According to DFT-r2SCAN, Mg7Rh2Sn2 (space group Immm) has an ε2^inter(0.5 eV) of 63, an ε2^inter(0.75 eV) of 40, an ε2^inter(1 eV) of 25, an ε2^inter(1.25 eV) of 22, an ε2^inter(1.5 eV) of 20 and an ε2^inter(2 eV) of 19. According to DFT-r2SCAN, Cr2CoB2 (space group Cmmm) has an ε2^inter(3 eV) of 18 and an ε2^inter(5 eV) of 11. According to DFT-r2SCAN, CaNiRuAs₂ (space group I4̄m2) has an ε2^inter(3 eV) of 7.7 and an ε2^inter(5 eV) of 8.0. According to DFT-r2SCAN, Ta₅V (space group Cmcm) has an ε2^inter(3 eV) of 20 and an ε2^inter(5 eV) of 11. According to DFT-r2SCAN, Ca₂Rh₅Ga₂Sn (space group P4/mbm) has an ε2^inter(0.5 eV) of 52, an ε2^inter(0.75 eV) of 31, an ε2^inter(1 eV) of 19, an ε2^inter(1.25 eV) of 24, an ε2^inter(1.5 eV) of 21 and an ε2^inter(2 eV) of 20. At the DFT-r2SCAN level, YNiB4 (space group Cmmm) shows an ε2^inter(3 eV) of 11 and an ε2^inter(5 eV) of 8.1. At the DFT-r2SCAN level, La₂Rh₂Zn (space group P4/mbm) shows an ε2^inter(3 eV) of 14 and an ε2^inter(5 eV) of 8.3. At the DFT-r2SCAN level, LaIrAuSn₂ (space group P4/nmm) shows an ε2^inter(0.5 eV) of 38, an ε2^inter(0.75 eV) of 33, an ε2^inter(1 eV) of 27, an ε2^inter(1.25 eV) of 26, an ε2^inter(1.5 eV) of 19 and an ε2^inter(2 eV) of 13. According to DFT-r2SCAN, Cu4In (space group I4/m) has an ε2^inter(3 eV) of 11 and an ε2^inter(5 eV) of 6.1. At the DFT-r2SCAN level, LaIrSb (space group P-62m) shows an ε2^inter(0.5 eV) of 32, an ε2^inter(0.75 eV) of 13, an ε2^inter(1 eV) of 12, an ε2^inter(1.25 eV) of 18, an ε2^inter(1.5 eV) of 20 and an ε2^inter(2 eV) of 14. At the DFT-r2SCAN level, Sr₂PtCu (space group P2₁/m) shows an ε2^inter(3 eV) of 7.3 and an ε2^inter(5 eV) of 3.7. At the DFT-r2SCAN level, La₂Co (space group R3̄m) shows an ε2^inter(0.5 eV) of 47, an ε2^inter(0.75 eV) of 33, an ε2^inter(1 eV) of 26, an ε2^inter(1.25 eV) of 26, an ε2^inter(1.5 eV) of 21 and an ε2^inter(2 eV) of 22. According to r²SCAN+rVV10, La₄SbTeSe₂ (space group Imma) has an ε2^inter(0.5 eV) of 35, an ε2^inter(0.75 eV) of 12, an ε2^inter(1 eV) of 6.6, an ε2^inter(1.25 eV) of 3.5, an ε2^inter(1.5 eV) of 2.7 and an ε2^inter(2 eV) of 3.6. At the DFT-r2SCAN level, BaNiCuGa (space group R3m) shows an ε2^inter(3 eV) of 5.5 and an ε2^inter(5 eV) of 4.3. At the DFT-r2SCAN level, DyPdTl (space group P-62m) shows an ε2^inter(0.5 eV) of 36, an ε2^inter(0.75 eV) of 31, an ε2^inter(1 eV) of 36, an ε2^inter(1.25 eV) of 24, an ε2^inter(1.5 eV) of 24 and an ε2^inter(2 eV) of 19. According to DFT-r2SCAN, ScCoPdSn (space group F4̄3m) has an ε2^inter(3 eV) of 11 and an ε2^inter(5 eV) of 10.